Simulation summary

r2SCAN+D3(BJ) run on ScGe3 (Cmcm), neutral Ge vacancy (site 3 of 3), 32-atom cell, Sc-rich (remark: doubtful: it includes the strain energy of another functional's geometry) finished: E_f = 0.86 eV
DFT-PBEsol run on V2Ta2CN (P3m1, No. 156) finished: near-Fermi-level density of states (DOS, window half-width ≈ 0.2 eV) = 0.434 states/eV per atom, modulus of rigidity (Hill average) = 131.2 GPa, E_Hill = 335.9 GPa, single-crystal elastic constant C11 = 473.6 GPa, single-crystal elastic constant C12 = 146.3 GPa, single-crystal elastic constant C13 = 146.4 GPa
DFT (r2SCAN) run on Pt8RhFe2 (C2/m, No. 12) finished: magnetic moment per atom = 0.92 μB per atom
r2SCAN+rVV10 run on ZrB2(10-11)/BeO(11-20) junction finished: shortest distance across the interface = 1.74 angstrom, interface dipole = 0.51 eV
DFT (r2SCAN) run on RuTa2Sc (Immm, No. 71) finished: n(Sc 3d) per atom summed over filled states = 1.8, occupied Sc 3d band center relative to the Fermi level = -1.94 eV, n(Ta 5d) per atom summed over filled states = 4.0, occupied Ta 5d band center relative to the Fermi level = -1.94 eV, n(Ru 4d) per atom summed over filled states = 7.4, occupied Ru 4d band center relative to the Fermi level = -2.52 eV
DFT-PBEsol run on L12 ZrPt3 (Pm-3m), (111) surface, 9.2 Å film finished: E_vac − E_F = 5.13 eV
hybrid DFT (HSE06) run on MgAl2S4 (magnesium thioaluminate) (Pnma, No. 62) finished: optical permittivity ε_opt = 4.90, index of refraction (n) = 2.21, linear birefringence = 0.112, normal-incidence reflectance below the band gap = 0.143, electronic polarizability α_e = 18.1 Å³ per formula unit
DFT (r2SCAN) run on AuNiSb4 (P2_1/c, No. 14) finished: bulk modulus B = 89 GPa
DFT (r2SCAN) run on Ra3PbO4 (C2/m) finished: mean net atomic charge of Ra from Bader analysis = 1.55 e, mean net atomic charge of Pb from Bader analysis = 1.05 e, mean net atomic charge of O from Bader analysis = -1.42 e
r2SCAN+rVV10 run on PtSeS/WSTe van der Waals heterostructure (remark: unreliable, as it has next to no gap) finished: E_b = 16.9 meV/Å^2, interlayer separation = 3.61 angstrom
MACE-MPA-0 (machine-learned potential) run on FeAlLa2O6 (Fm-3m, No. 225), (1,1) superlattice finished: atomic volume = 11.6 Å3/atom
PBE+D3 run on TbMnO3 (terbium manganite) (Pnma, No. 62) (remark: in its own antiferromagnetic order; 4f moments left out) finished: magnetic moment per atom = 0.00 μB per atom
DFT (r2SCAN) run on ZnMo4Ti5 (P4/mmm, No. 123) finished: mean net atomic charge of Ti from Bader analysis = 1.09 e, mean net atomic charge of Mo from Bader analysis = -1.13 e, mean net atomic charge of Zn from Bader analysis = -0.96 e
r2SCAN+rVV10 run on Th(111)/Ru(0001) junction finished: ideal work of separation = 4.28 J/m^2, shortest distance across the interface = 2.56 angstrom, work function difference (Th minus Ru) = -1.53 eV
DFT (r2SCAN) run on NbGaF6 (P312, No. 149) finished: r2SCAN E_g w/o SOC = 3.49 eV
DFT-PBEsol run on BiRuZrLi (F-43m, No. 216) finished: lowest zone-centre optic mode frequency (negative when imaginary) = 152.8 cm^-1, Tr(κ_L)/3 at 300 K = 9.882 W/mK, mean κ_lat of the monoisotopic crystal at T = 300 K = 10.26 W/mK, birefringence Δn (n_e − n_o) = 0.000
DFT (r2SCAN) run on AlPtTa2 (P4mm, No. 99) finished: bare intraband plasma frequency ħω_p = 4.02 eV, minimum principal-axis bare plasma energy ħω_p,min = 3.93 eV, first (lowest) plasmon energy = 21.54 eV, fraction of incident sunlight absorbed by an opaque specimen = 41 %, daylight transmission at 10 nm thickness = 17 %, spectral width of the hyperbolic regime = 0.00 eV
r2SCAN+U run on CoSr2TeO6 (P2_1/c, No. 14), neutral Sr vacancy, Sr-rich chemical potentials finished: E_f = 8.80 eV
hybrid DFT (HSE06) run on SrTiO3 (I4/mcm), H migration by the interstitial mechanism, tetragonal, charge +1 finished: migration energy (E_m) for three-dimensional transport = 0.35 eV
DFT (r2SCAN) run on BiSc2Se (R-3m, No. 166) finished: bulk modulus B = 74 GPa
r2SCAN+U run on (100) SrVB2O6 surface (P-1, No. 2), top layer half a plane of O, then B, O, half a plane of O and SrV finished: specific surface energy = 0.73 J/m^2
Boltzmann equation in r2SCAN+U run on WO2F (C2/c, No. 15) finished: proportion of κ_lat due to intermode phonon tunnelling at 300 K (Boltzmann transport, r²SCAN+U) = 4.16 %, r2SCAN+U BTE mode-averaged phonon linewidth normalized by frequency at 300 K = 2.32 %
r2SCAN+rVV10 run on InAsS (P2_1/m, No. 11) finished: ρ_calc = 5.65 g/cc
r2SCAN+rVV10 run on wurtzite CdTe (P63mc) finished: linear thermal expansion coefficient α_a at 300 K = 4.7 10⁻⁶/K, linear thermal expansion coefficient α_b at 300 K = 4.7 10⁻⁶/K, linear thermal expansion coefficient along the c axis at 300 K = 4.3 10⁻⁶/K [experimental value: CdTe (zincblende, F-43m): linear thermal expansion coefficient = 4.9 10⁻⁶/K (average), linear thermal expansion coefficient = 5.1 10⁻⁶/K (300 K)]
PET-MAD-S 1.6 (machine-learned potential) run on CaK2H3F (Immm, No. 71), under biaxial strain of +1% in the (001) plane finished: total energy per atom referenced to zero strain = 0.812 meV/atom, direction-averaged in-plane stress σ_ip (positive for tension) = 0.661 GPa
r2SCAN+SOC run on NbSi4C5 (I-4m2, No. 119), B atom occupying a C lattice site (site 2 of 3), 1/25 substitution finished: near-Fermi-level density of states (DOS, window half-width ≈ 0.4 eV) = 0.263 states/eV per atom
hybrid DFT (HSE06) run on Ta28.57O71.43 glass, Yb atom occupying a Ta site (remark: this method failed its lab check; a learned potential made the glass) finished: standard deviation of the (0/-1) charge transition level above the VBM across sites = 0.18 eV, standard deviation of the (-1/-2) charge transition level above the VBM across sites = 0.17 eV, standard deviation of the (0/-2) charge transition level above the VBM across sites = 0.12 eV
DFT (r2SCAN) run on beta-RhLiO2 finished: lithium electric field gradient (V_zz) = -0.046 ×10²¹ V/m², asymmetry parameter η of the Li EFG tensor = 0.00, Li quadrupolar coupling constant C_Q (absolute value) = 0.045 MHz, highest nuclear quadrupole resonance frequency of lithium = 0.022 MHz, rhodium electric field gradient (V_zz) = -2.71 ×10²¹ V/m², asymmetry parameter η of the Rh EFG tensor = 0.00
HISS run on FeZnSb (P4/nmm, No. 129) (remark: doubtful: a missing or small moment may come from starting with too little spin, or none) finished: near-Fermi-level density of states (DOS, window half-width ≈ 0.2 eV) = 0.297 states/eV per atom
DFT (r2SCAN) run on Na3Si17 (Fd-3m) finished: absorption cross section per unit volume of a small sphere in water from 400 to 700 nm = 3.8 μm²/μm³, absorption cross section per unit volume of a small sphere in water from 700 to 1350 nm = 15 μm²/μm³
MACE-MPA-0 (machine-learned potential) run on Sn4PtPd2 (C2/m, No. 12) finished: atomic volume = 21.8 Å3/atom
r2SCAN+rVV10 run on (110) Ir2VLi surface (Fm-3m, No. 225) finished: specific surface energy = 3.07 J/m^2